Simulation summary

r2SCAN+rVV10 with HSE06 band edges predicts that a V_{Se} center in ordered W0.75Mo0.25Se2 (P-6m2, hexagonal) (2h position, fractional coordinates 1/3, 2/3, 0.44) has a zero-phonon line (ZPL) for hole capture at q = -1 of 0.89 eV, a relaxation energy for hole capture in charge state -1 of 0.07 eV, a luminescence band maximum for radiative capture of a hole by the defect with charge -1 of 0.82 eV and a spectral width of the emission at room temperature (h⁺ capture, initial q = -1) of 0.14 eV.
r2SCAN with HSE06 band edges predicts that a H_{i} center in Bi4V2O11 (P-1, triclinic) has a zero-phonon line (ZPL) for hole capture at q = 0 of 2.18 eV, a relaxation energy for hole capture in charge state 0 of 0.79 eV, an average phonon energy for hole capture in charge state 0 of 81 meV, a classical activation barrier to radiationless hole capture at a centre of charge 0 of 0.62 eV, a luminescence band maximum for radiative capture of a hole by the defect with charge 0 of 1.39 eV and a spectral width of the emission at room temperature (h⁺ capture, initial q = 0) of 0.62 eV.